First-principles data

r²SCAN run on Ca2GdTaO6 (Pc) finished: opposite-spin valence band edge below the VBM = 0.05 eV, E_CBM(opposite spin) − E_CBM = 0.27 eV
r²SCAN+U run on Ni(SO4)2 (R3) finished: opposite-spin valence band edge below the VBM = 0.07 eV, E_CBM(opposite spin) − E_CBM = 4.16 eV
r²SCAN+U run on KMo3O6(PO4)2 (P21/m) finished: opposite-spin valence band edge below the VBM = 1.14 eV, E_CBM(opposite spin) − E_CBM = 0.08 eV
r²SCAN+U run on Mn4(PO4)3 (Cc) finished: opposite-spin valence band edge below the VBM = 1.14 eV, E_CBM(opposite spin) − E_CBM = 2.61 eV
r²SCAN+U run on Cr3TeO8 (P63mc) finished: opposite-spin valence band edge below the VBM = 1.47 eV, E_CBM(opposite spin) − E_CBM = 1.96 eV
r²SCAN+U run on Mg30MnVO32 (P4/mmm) finished: opposite-spin valence band edge below the VBM = 1.15 eV, E_CBM(opposite spin) − E_CBM = 0.04 eV
r²SCAN run on La3EuZr4O14 (R-3m) finished: opposite-spin valence band edge below the VBM = 0.22 eV, E_CBM(opposite spin) − E_CBM = 3.47 eV
r²SCAN run on Ca2YbSbO6 (Pc) finished: opposite-spin valence band edge below the VBM = 0.22 eV, E_CBM(opposite spin) − E_CBM = 3.32 eV
r²SCAN+U+rVV10 run on Na2PbVCl6 (R3) finished: opposite-spin valence band edge below the VBM = 1.73 eV, E_CBM(opposite spin) − E_CBM = 0.36 eV
r²SCAN+U+rVV10 run on NH4CuPO4·H2O (Pmn21) finished: opposite-spin valence band edge below the VBM = 0.41 eV, E_CBM(opposite spin) − E_CBM = 2.65 eV